compound, space group, method, result
Ru₂ZnAl₃, Cmmm, SevenNet-l3i5 (machine-learned potential), cell volume 166.2 Å³; number of atoms in the cell 12; volume per atom 13.85 Å³
GeSn₈C₃, P3m1, GGA-PBEsol, unit-cell volume (12 atoms) 267.3 Å³
FrCu₂VS₄, Ama2, r²SCAN+rVV10, volume of the unit cell (32 atoms) 765.8 Å³
Zr₂TaSbN₄, P-6m2, PW91, unit-cell volume (Z = 1) 105.7 Å³
Zr₃NiN, Cmcm, r²SCAN, cell volume V (Z = 4) 323.0 Å³; volume per atom 16.15 Å³
GaB₄P₄Sb, Imm2, r²SCAN+SOC, volume of the conventional unit cell 288.2 Å³; number of formula units Z 2
MgSnS₂, P6₃mc, SCAN+rVV10, volume of the conventional unit cell 197.6 Å³; number of atoms in the cell 8
LaPd₄Ag₂, I4/mmm, vdW-DF-C09, cell volume 248.3 Å³; number of atoms in the cell 14
Ni₃ZnGaAl, P3m1, r²SCAN, cell volume V 70.44 Å³; number of atoms in the cell 6
CaHf4Zn5, P4/mmm, PET-MAD-S 1.6 (machine-learned potential), conventional cell volume (10 atoms) 186.6 Å³; volume per atom 18.66 Å³
Ru₂AlCu, R-3m, HISS, unit cell volume (hexagonal axes) 158.1 Å³; number of atoms in the cell 12
LaIr₃, R-3m, LAK, volume of the conventional unit cell (hexagonal axes) 691.2 Å³; number of formula units Z 9
Mn₂IrRh₂PtAl₂, P-4m2, SevenNet-0 (machine-learned potential), conventional cell volume (Z = 1) 112.5 Å³; volume per atom 14.07 Å³
RhPtCoAl₃, P4mm, SevenNet-0 (machine-learned potential), unit cell volume (Z = 1) 79.64 Å³
Ra3PbO, R-3, r²SCAN, cell volume V (hexagonal axes) 1232 Å³; number of formula units Z 6
TiS₂ (titanium disulphide), P-3m1, vdW-DF-C09, volume of the conventional unit cell 54.48 Å³; number of atoms in the cell 3
Ba(N₃)Cl, P2₁/m, r²SCAN, unit cell volume (10 atoms) 194.4 Å³
Ba₂CuO₄, I4/mmm, r²SCAN, volume of the conventional unit cell 207.5 Å³; number of atoms in the cell 14
CoNi₄Al₅, P4/mmm, GGA-PBEsol, unit-cell volume 116.3 Å³; number of formula units Z 1; volume per atom 11.63 Å³
TaAg, Cmme, r²SCAN, unit cell volume 141.0 Å³; number of atoms in the cell 8
HgSnS2, P4/mmm, GGA-PBEsol, conventional cell volume 87.18 Å³; number of atoms in the cell 4
ZrMoNbN₃, P3m1, r²SCAN, conventional cell volume (6 atoms) 65.53 Å³
Y4Pt3, I-43d, r²SCAN, volume of the unit cell (Z = 4) 662.2 Å³
Tm₄IrHg₂Cd, P4/mmm, r²SCAN, unit-cell volume 181.2 Å³; number of atoms in the cell 8